Computed values

DFT (r2SCAN) gives AlBaO5Pa (C2/c, no. 15) a CBM effective mass of 31.00 m_e. HLE16 gives C12H14N4O2 (P21/c) a CBM effective mass of 4.83 m_e. r2SCAN+rVV10 gives C7H4AsF7N4S3 (P-1, no. 2) a CBM effective mass of 4.60 m_e. DFT (r2SCAN) gives ordered Ba0.4Sr0.6Nb2O6 (P1, no. 1) a CBM effective mass of 1.30 m_e. DFT (r2SCAN) gives LuIn2Ga2N5 (Immm) a CBM effective mass of 0.13 m_e. MS0 predicts that Sn4H6Cl10Ge4 (P-1) has a CBM effective mass of 1.26 m_e. r2SCAN+rVV10 predicts that Cs2Sr3I8 (C2/m) has a CBM effective mass of 0.43 m_e. r2SCAN+U gives Mn7O24P6 (P-1, no. 2) a CBM effective mass of 2.20 m_e.